Computed values

[r²SCAN] KH4C2PO6 (P21) (remark: signs depend on the cell's orientation): NLO coefficient d22 = 0.11 pm/V, NLO coefficient d23 = 0.08 pm/V, NLO coefficient d16 = 0.08 pm/V, NLO coefficient d14 = -0.03 pm/V
[r²SCAN] CaLaAsS (#160) (remark: signs depend on the cell's orientation): NLO coefficient d33 = 33.6 pm/V, NLO coefficient d22 = 23.3 pm/V, NLO coefficient d31 = -8.33 pm/V
[r²SCAN] Ca2ZnAsP (#36) (remark: signs depend on the cell's orientation): NLO coefficient d33 = -17.9 pm/V, NLO coefficient d31 = 5.35 pm/V, NLO coefficient d32 = -4.29 pm/V
[r²SCAN] CaZn(AsO4)(OH) (P212121) (remark: signs depend on the cell's orientation): NLO coefficient d14 = -0.35 pm/V